Simulation summary

Ti5FeSb3 [P6_3/mcm] was studied in r2SCAN, where its resistivity × MFP, worst axis equals 32.2 ×10⁻¹⁶ Ω m² and its spin polarization of the current equals 21 %.
Pd2ZnAl6 [C2/m] was studied in r2SCAN, where its resistivity × MFP, worst axis equals 18.0 ×10⁻¹⁶ Ω m².
Within r2SCAN, LaNbB4 [P6/mmm] is found to have a resistivity × MFP, worst axis of 30.5 ×10⁻¹⁶ Ω m².
TaPt12Al3 [P4/mmm] was studied in r2SCAN, where its resistivity × MFP, worst axis equals 29.2 ×10⁻¹⁶ Ω m².